Calculations on Ca2Zn [No. 139] with vdW-DF3-opt2 yield a unit-cell volume of 174.2 Å³, a number of formula units Z of 2 and a volume per atom of 29.04 Å³.
Calculations on InBrF2 [No. 136] with DFT (r2SCAN) yield a unit-cell volume (16 atoms) of 300.5 Å³.
With r²SCAN+D3(BJ), we obtain for ScOBr [No. 74] a unit-cell volume of 245.0 Å³ and a number of atoms in the cell of 12.
Calculations on BaCuAs [No. 198] with PET-OMAD-S+D3(BJ) (machine-learned potential) yield a unit-cell volume of 277.9 Å³, a number of atoms in the cell of 12 and a volume per atom of 23.16 Å³.
With DFT (r2SCAN), we obtain for Nb a unit-cell volume (2 atoms) of 36.58 Å³.
Calculations on Ti2CrSi6 [No. 21] with DFT (PBE) yield a unit-cell volume (Z = 2) of 241.3 Å³.
Calculations on Cs2RbGaOS2 [No. 14] with DFT (r2SCAN) yield a unit-cell volume of 868.0 Å³ and a number of formula units Z of 4.
With DFT (r2SCAN), we obtain for Ti2Co2Au2Al [No. 139] a unit-cell volume of 203.0 Å³, a number of formula units Z of 2 and a volume per atom of 14.50 Å³.
With HSEsol, we obtain for RbCdSb [No. 129] a unit-cell volume (Z = 2) of 198.7 Å³ and a volume per atom of 33.12 Å³.
With DFT (r2SCAN), we obtain for La2Rh4Ga3 [Cmce] a unit-cell volume (Z = 4) of 653.8 Å³.
Calculations on SiOI2 [C2] with r²SCAN+rVV10 yield a unit-cell volume of 531.8 Å³ and a number of formula units Z of 4.
With PET-OMat-S (machine-learned potential), we obtain for rutile GeO2 [P42/mnm] a unit-cell volume of 58.55 Å³ and a number of formula units Z of 2.